First-principles data

- C11H11N5O7 (No. 2): HSE06 computed electronic band gap 2.58 eV
- Sr2InTaO6 (No. 12), (11-1) surface plane, top layer Sr0.5O0.5 (out of Sr2O2), then O, from the bulk band edges: r²SCAN CBM depth below vacuum 0.66 eV